Au2ZnAl2 (Pmmn) by r²SCAN => unit-cell volume 172.1 Å³, number of atoms in the cell 10
Ta (Im-3m) by PBEsol => unit cell volume 35.41 Å³, number of atoms in the cell 2, volume per atom 17.70 Å³
Mg4Mo3WN8 (Imm2) by MACE-MPA-0 (machine-learned potential) => unit cell volume (32 atoms) 323.7 Å³
AlSi4C4N (R3m) by r²SCAN => cell volume V (hexagonal axes, 30 atoms) 310.8 Å³
Ga2Al3As5 (R3m) by PET-OMat-S (machine-learned potential) => unit cell volume (hexagonal axes) 709.5 Å³, number of formula units Z 3
WNiRu3 (Cm) by r²SCAN => cell volume V (Z = 2) 134.9 Å³
HgZnSi2O6 (P3m1) by MACE-MPA-0 (machine-learned potential) => unit cell volume 109.6 Å³, number of formula units Z 1
TlPbFe2I8 (P1) by r²SCAN+U+rVV10 => cell volume (12 atoms) 499.9 Å³
Zr2ScCo3 (Immm) by MACE-MPA-0 (machine-learned potential) => cell volume 192.4 Å³, number of atoms in the cell 12
LiI (I-43m) by PBE => volume of the unit cell (Z = 8) 667.0 Å³, volume per atom 41.69 Å³
Cs2PdAs2 (Cmcm) by r²SCAN+rVV10 => cell volume V 631.0 Å³, number of formula units Z 4
L12 Pt3In by PBE => conventional cell volume 66.32 Å³, number of formula units Z 1
MgHg2Se2Te (Cm) by PBEsol => volume of the conventional unit cell 357.4 Å³, number of formula units Z 2, volume per atom 29.78 Å³
24R-SiC by non-SCC DFTB (tight binding) => unit cell volume (hexagonal axes, 48 atoms) 505.9 Å³, volume per atom 10.54 Å³
Y2HgO4 (Fd-3m) by r²SCANh => cell volume V (56 atoms) 879.2 Å³
TlNpNbO6 (P-31c) by r²SCAN => conventional cell volume 317.2 Å³, number of formula units Z 2